Formula & Space group & Theory & Energy above the convex hull [meV/atom] & E$_{coh}$ per atom [eV per atom] & Electronic DOS g(E$_{F}$) [per eV per atom] & Band value of the electronic specific heat coefficient [mJ/(mol K²)] & Density ρ [g cm⁻³] & lab value \\
\hline
rhombohedral Cr$_{2}$Se$_{3}$ & R$\bar{3}$ & DFT (r2SCAN) & 0.0 & 3.75 & 0.03 & 0.35 & 5.53 & Cr2Se3 (M (monoclinic, I2/m), C2/m): density = 5.84 g/cm³ (X-ray density); Cr2Se3 (phase not stated): cohesive energy = 3.47 eV per atom (heats of formation) \\
YCu$_{2}$In$_{5}$ & Immm & DFT (r2SCAN) & 132 & 3.15 & 0.30 & 5.60 & 7.59 & - \\